## Sr<sub>2</sub>HfSe<sub>4</sub> (Pbam)
DFT-PBEsol results
enthalpy of formation: -1.72 eV atom⁻¹

## TiPtNi<sub>2</sub> (P4/mmm)
PET-OMat-S (machine-learned potential) results
c<sub>44</sub>: 138.0 GPa
ν (Hill average): 0.290
longitudinal wave velocity of the polycrystalline aggregate: 5.540 km s⁻¹
transverse elastic wave velocity in the polycrystal: 3.011 km s⁻¹
Debye temperature from elastic constants: 425.8 K

## ZrS<sub>3</sub> (P2<sub>1</sub>/m), +2.25% uniaxial strain along [100]
r2SCAN+D3(BJ) results
lowest optical phonon frequency at Γ (imaginary shown as negative): 82.46 cm-1

## Ta(110) on CaZrO3(001) (orthorhombic perovskite structure)
r2SCAN+rVV10 with HSE06 band edges results
Φ<sub>Bn</sub>: 1.45 eV

## L12 TiCo<sub>3</sub> (Pm-3m)
LDA (VWN) results
average DOS within approximately ±0.2 eV of the Fermi level: 1.534 states/eV per atom
average v<sub>F</sub>: 2.199 10⁵ m/s
largest atomic spin magnetic moment: 0.000 μB

## NaCoH<sub>4</sub> (P4/mmm)
DFT-r2SCAN results
mass of H<sub>2</sub> liberated in step 1 per unit mass of starting material: 2.35 %

## NiAs<sub>2</sub>O<sub>6</sub> (P-31m), at 300 K
r2SCAN+U results
cubic-to-harmonic force ratio in percent at classical thermal displacements: 10
percent 4-phonon contribution to τ⁻¹ of heat-carrying phonons: 4
off-diagonal contribution to lattice thermal conductivity in percent: 1

## trigonal PtSe<sub>2</sub> (0001)/rhombohedral RbPrSe<sub>2</sub> (0001) interface
r2SCAN+rVV10 with HSE06 band edges results
remark: this method failed a lab check: a barrier's change between two metals on one substrate; 4f levels left out
Φ<sub>Bn</sub>: 2.44 eV
Φ<sub>Bp</sub>: 0.0744 eV

## FrNaHgSe<sub>2</sub> (Cmme)
r2SCAN+rVV10 shifted to the HSE06 gap results
direct-transition absorption onset at α = 1 × 10⁴ cm⁻¹: 3.13 eV
calculated E<sub>onset</sub> − E<sub>g</sub>: 0.35 eV
direct-transition absorption onset at α = 10 × 10⁴ cm⁻¹: 3.57 eV
optical absorption coefficient for vertical transitions at a wavelength of 589 nm: 0.00 per μm
theoretical maximum power conversion efficiency of a 0.5 μm thick solar cell from direct absorption: 3.2 %

## SnSe on SnSe2
r2SCAN+rVV10 results
remark: unreliable, as it has next to no gap
interface binding energy: 18.90 meV/Å²
van der Waals gap: 3.27 angstrom
interfacial dipole step ΔV: -0.511 eV

## AlCrNbO<sub>6</sub> (P4<sub>2</sub>nm)
r2SCAN+U results
avg. spin mag. moment per Cr (own + induced): 2 μB

## CoMnAsO6 (C2/c)
r2SCAN+U results
critical temperature for antiferromagnetic order: 123 K
T<sub>MFA</sub>: 193 K
θ<sub>CW</sub>: -246 K
magnon band width: 33 meV
maximum magnon velocity: 11 km s⁻¹
minimum magnon velocity v<sub>min</sub>: 5.8 km s⁻¹

## YZr3N4 (Cmmm)
DFT-r2SCAN results
electron occupation of the 4d subshell per yttrium atom: 1.7
centre of gravity of the occupied Y 4d states with respect to the Fermi energy: -4.21 eV
electron occupation of the 4d subshell per zirconium atom: 2.4
centre of gravity of the occupied Zr 4d states with respect to the Fermi energy: -4.20 eV
electron occupation of the 2p subshell per nitrogen atom: 4.1
centre of gravity of the occupied N 2p states with respect to the Fermi energy: -4.91 eV

## Sc<sub>5</sub>Zr<sub>5</sub>Bi<sub>6</sub> (Amm2)
DFT-r2SCAN results
electron occupation of the 6p subshell per bismuth atom: 3.7
centre of gravity of the occupied Bi 6p states with respect to the Fermi energy: -3.56 eV

## Pm-3m TmMg(100) on P42/nmc ZrO2(001)
r2SCAN+rVV10 results
remark: this method failed a lab check: work of separation
work of separation per unit area: 3.14 J/m2

## SrGe<sub>2</sub>O<sub>5</sub> (C2/c)
DFT-r2SCAN results
compression modulus: 55 GPa

## NbS (P-6m2)
PBEsol+DMFT at 600 K with a fixed double counting, paramagnetic results
E<sub>g</sub> (DMFT, paramagnetic): 0.0 eV
effective mass enhancement from dynamical mean-field theory: 1.11
coefficient of the T-linear electronic heat capacity per formula unit in DMFT: 3.7 mJ/(mol K²)
largest equal-time local moment along one axis in DMFT: 1.72 μB
DMFT long-time local moment along one axis in the paramagnetic state, maximum over sites: 0.14 μB

## calcite CaCO<sub>3</sub>
revTPSS results
a-axis length: 5.022 angstrom
c-axis length: 17.144 angstrom
experimental value: a = 4.98, c = 17.02 Å (calcite)

## Al<sub>2</sub>O<sub>3</sub>–HfO<sub>2</sub>–La<sub>2</sub>O<sub>3</sub> glass (27.9 mol% Al<sub>2</sub>O<sub>3</sub>, 52.9 mol% HfO<sub>2</sub>, 19.1 mol% La<sub>2</sub>O<sub>3</sub>)
r2SCAN+rVV10 results
remark: a learned potential made the glass
dielectric constant (electronic part): 3.70
static dielectric constant ε<sub>0</sub>: 17.2

## PdTe<sub>2</sub> (Pnnm)
optPBE-vdW results
calculated band gap: 0.00 eV
experimental value: PdTe2 (C6, P-3m1): band gap = 0 eV (a metal, no gap)

## NaLi<sub>2</sub>PS<sub>4</sub> (I-42m)
DFT-r2SCAN results
enthalpy of formation: -1.09 eV atom⁻¹

## Si0.03125Ge0.96875/Si0.875Ge0.125 on Si(001)
HSE06+SOC results
ΔE<sub>c</sub> (Si<sub>0.875</sub>Ge<sub>0.125</sub> relative to Si<sub>0.03125</sub>Ge<sub>0.96875</sub>): -0.344 eV
ΔE<sub>v</sub> (Si<sub>0.03125</sub>Ge<sub>0.96875</sub> relative to Si<sub>0.875</sub>Ge<sub>0.125</sub>): 0.883 eV
calculated band gap of Si<sub>0.03125</sub>Ge<sub>0.96875</sub>: 0.483 eV
calculated band gap of Si<sub>0.875</sub>Ge<sub>0.125</sub>: 1.022 eV

## Nb<sub>2</sub>S<sub>9</sub> (P-1), O substitutional on S (O<sub>S</sub>), site 2i at 0.44 0.74 0.89, in the growth that favours it most
r2SCAN+rVV10 with HSE06 band edges results
remark: further charges may be stable
formation energy at the VBM for charge state +1: 1.79 eV
formation energy at the VBM for charge state 0: 1.62 eV

## ordered Cs<sub>1.5</sub>Rb<sub>0.5</sub>NaAs (P3m1)
r2SCAN+rVV10 results
band gap pressure coefficient: 124 meV/GPa
calculated bandgap volume deformation potential α<sub>V</sub>: -1.74 eV
calculated volume deformation potential of the minimum direct band gap: -2.11 eV
K: 14.1 GPa